We ran r2SCAN+rVV10 with HSE06 band edges on a fluorine dopant on an oxygen site in C$_{4}$H$_{4}$BrN$_{2}$NaO$_{3}$ [C2/c] (site 8f at 0.15 0.36 0.86, in equilibrium with the phases into which the crystal would decompose) and found that its formation energy with the Fermi level at midgap is 2.27 eV. We ran r2SCAN+U on MgAl$_{4}$VO$_{8}$ [R3m] and found that its EFG tensor eigenvalue V$_{zz}$ for Mg is -0.30 ×10²¹ V/m², its electric field gradient asymmetry η at the magnesium nucleus is 0.00, its Mg quadrupolar coupling magnitude is 1.42 MHz, its highest-frequency Mg NQR line is 0.427 MHz, its EFG tensor eigenvalue V$_{zz}$ for V is -1.49 ×10²¹ V/m² and its electric field gradient asymmetry η at the vanadium nucleus is 0.00. When Ti$_{11}$CrGa$_{6}$ [P$\bar{6}$2m] is calculated with r2SCAN, the cell volume per atom is 16.2 A^3/atom. When YTa3N6 [P21/m] is calculated with HSE06+SOC, the Seebeck coefficient α (undoped, direction of maximum σ, T = 600 K) is -352 uV/K, the Seebeck coefficient α (undoped, direction of maximum σ, T = 900 K) is -318 uV/K, the Seebeck coefficient α without doping (second most conductive axis, T = 600 K) is -244 uV/K, the Seebeck coefficient α without doping (second most conductive axis, T = 900 K) is -254 uV/K, the Seebeck coefficient α without doping (third most conductive axis, T = 600 K) is 534 uV/K and the Seebeck coefficient α without doping (third most conductive axis, T = 900 K) is 352 uV/K.